DFT results

We ran r2SCAN+rVV10 on a-Ge22Sb10Se39Te29 (remark: a learned potential made the glass) and found that its vibrational entropy at 300 K is 5.30 k_B per atom and its energy of zero-point motion is 23.8 meV/atom.
We ran r2SCAN+rVV10 on amorphous 42.9La2O3-35.7TiO2-14.3ZrO2-7.1SiO2 (mol%) (remark: a learned potential made the glass) and found that its vibrational entropy at 300 K is 2.72 k_B per atom and its energy of zero-point motion is 61.1 meV/atom.